{"compound": "La8PtIn2", "space_group": "C2/m", "method": "r2SCAN", "permittivity at 633 nm (ε1)": -6.8, "permittivity at 633 nm (ε2)": 25}
{"compound": "HfTiMnFe", "space_group": "F-43m", "method": "r2SCAN", "permittivity at 633 nm (ε1)": 2.8, "permittivity at 633 nm (ε2)": 13}
{"compound": "Nb2 Rh2 Ti3", "space_group": "I4/mmm", "method": "r2SCAN", "permittivity at 633 nm (ε1)": -12, "permittivity at 633 nm (ε2)": 23}
{"compound": "As2 Pd8 S1", "space_group": "C2/m", "method": "r2SCAN", "permittivity at 633 nm (ε1)": -0.21, "permittivity at 633 nm (ε2)": 15}
{"compound": "Al7 Ca3 Zn4", "space_group": "C2/m", "method": "r2SCAN", "permittivity at 633 nm (ε1)": -5.1, "permittivity at 633 nm (ε2)": 25}
{"compound": "Au2 Pt1 Sc1", "space_group": "I-4m2", "method": "r2SCAN", "permittivity at 633 nm (ε1)": 7.5, "permittivity at 633 nm (ε2)": 29}
{"compound": "Fe1 Pd4 V1", "space_group": "Pmmm", "method": "r2SCAN", "permittivity at 633 nm (ε1)": -5.0, "permittivity at 633 nm (ε2)": 37}
{"compound": "Mg2Pd3", "space_group": "P4/mmm", "method": "r2SCAN", "permittivity at 633 nm (ε1)": -8.3, "permittivity at 633 nm (ε2)": 13}
{"compound": "In1 Mn1 Pt2", "space_group": "I4/mmm", "method": "r2SCAN", "permittivity at 633 nm (ε1)": -0.53, "permittivity at 633 nm (ε2)": 17}
{"compound": "Cu1 Si3 Th2", "space_group": "P-6m2", "method": "r2SCAN", "permittivity at 633 nm (ε1)": 0.24, "permittivity at 633 nm (ε2)": 26}
{"compound": "Pt5InAs", "space_group": "P4/mmm", "method": "r2SCAN", "permittivity at 633 nm (ε1)": -1.9, "permittivity at 633 nm (ε2)": 35}
{"compound": "Ni3Rh2Ga8", "space_group": "Cmmm", "method": "r2SCAN", "permittivity at 633 nm (ε1)": -6.8, "permittivity at 633 nm (ε2)": 10}